DFT results

LiHS·H$_2$O in Pmn2$_1$
functional: optB86b-vdW
volume of the conventional unit cell: 148.2 Å³
number of atoms in the cell: 12

Nb$_2$Co$_3$Ga$_2$ in R3m
functional: DFT (r2SCAN)
unit cell volume (hexagonal axes, 21 atoms): 293.2 Å³

RuFeSi in Cmcm
functional: SevenNet-l3i5 (machine-learned potential)
conventional cell volume (Z = 4): 148.4 Å³
volume per atom: 12.37 Å³

LaY$_3$In$_4$ in Pmma
functional: DFT (r2SCAN)
volume of the conventional unit cell (Z = 2): 439.5 Å³
volume per atom: 27.47 Å³